chalcopyrite CuGaS2 (I-42d), (110) surface by DD-RSH-CAM, as a correction to r2SCAN+rVV10 => surface DD-RSH-CAM ionization potential 6.45 eV, surface electron affinity χ calculated with DD-RSH-CAM 3.65 eV
Ba(SeCN)2 (100) (C2/c, #15) by DD-RSH-CAM, as a correction to r2SCAN => surface DD-RSH-CAM ionization potential 7.67 eV, surface electron affinity χ calculated with DD-RSH-CAM 1.66 eV